Calculated properties

Compound & Space group & System & Functional & Result & expt. \\
\hline
Au$_{4}$Ag$_{3}$ & Immm & - & r2SCAN & lattice parameter a 2.879 Å; cell parameter along the b axis 4.156 Å; cell parameter along the c axis 20.36 Å; theoretical density 15.15 g/cc; nearest-neighbor distance averaged over all atoms 2.879 Å & - \\
Ruddlesden–Popper Ba$_{3}$Sn$_{2}$O$_{7}$ & - & chromium at the tin position (Cr$_{\mathrm{Sn}}$), 1 of 4 replaced & r2SCAN & lattice parameter a 4.105 Å; cell parameter along the c axis 21.41 Å; average nearest-neighbor distance at the 6-coordinate dopant site 1.968 Å; relative change in volume per atom -2.797 % & - \\
ErAu$_{2}$ & I4/mmm & - & HSEsol & lattice parameter a 3.644 Å; cell parameter along the c axis 8.870 Å & a = 3.665, c = 8.932 Å (CaC2 type) \\
YIr$_{2}$Si$_{2}$ & Cmme & tantalum at the yttrium position (Ta$_{\mathrm{Y}}$), 1 of 6 replaced & r2SCAN & lattice parameter a 5.790 Å; cell parameter along the b axis 5.794 Å; cell parameter along the c axis 9.756 Å; average nearest-neighbor distance at the 16-coordinate dopant site 3.133 Å; relative change in volume per atom -1.490 % & - \\